First-principles data

## Ag1 Cd1 Y10 [I4/mmm]
HSEsol results
volume of the conventional unit cell (Z = 2): 717.3 Å³

## Se1 Ta1 Ti1 [P4/nmm]
r2SCAN+D4 results
volume of the conventional unit cell (6 atoms): 112.1 Å³

## CaPd2Zn2 [I4/mmm]
HSE results
volume of the conventional unit cell: 191.6 Å³
number of atoms in the cell: 10

## TiSi2O6 [C2]
PET-OMAD-S (machine-learned potential) results
volume of the conventional unit cell (Z = 2): 268.0 Å³

## Nb1 Ta1 Te4 [R3m]
HSE06+D3(BJ) results
volume of the conventional unit cell (hexagonal axes): 430.9 Å³
number of formula units Z: 3
volume per atom: 23.94 Å³

## B6 Br1 K3 O10 [R3m]
vdW-DF-cx results
volume of the conventional unit cell (hexagonal axes): 787.8 Å³
number of formula units Z: 3

## Mn3FeF8 [P2/m]
GGA-PBEsol results
volume of the conventional unit cell (12 atoms): 150.8 Å³

## Ga2 Ru3 W1 [P4/mmm]
GGA-PBEsol results
volume of the conventional unit cell (Z = 1): 82.65 Å³

## Ga3SbS3 [Cm]
r²SCAN results
volume of the conventional unit cell: 352.6 Å³
number of formula units Z: 2

## In1 P5 [Pmc2_1]
r2SCAN+rVV10 results
volume of the conventional unit cell (Z = 4): 510.2 Å³

## Ag2 O7 P2 [C2/m]
r²SCAN results
volume of the conventional unit cell (Z = 2): 278.9 Å³
volume per atom: 12.68 Å³

## C2 Ge1 Ta1 [R3m]
PET-OMat-S (machine-learned potential) results
volume of the conventional unit cell (hexagonal axes, Z = 3): 160.6 Å³

## Mn7Ni [Im-3m]
r²SCAN results
remark: doubtful
volume of the conventional unit cell: 238.1 Å³
number of formula units Z: 2
volume per atom: 14.88 Å³

## Sc1 Si2 [P2_1/m]
r²SCAN results
volume of the conventional unit cell: 101.1 Å³
number of atoms in the cell: 6
volume per atom: 16.85 Å³

## N1 Ti1 V1 [P3m1]
r2SCAN+SOC results
volume of the conventional unit cell: 33.82 Å³
number of formula units Z: 1
volume per atom: 11.27 Å³

## Ga4AlAs2Sb3 [Cm]
HSE results
volume of the conventional unit cell: 529.0 Å³
number of formula units Z: 2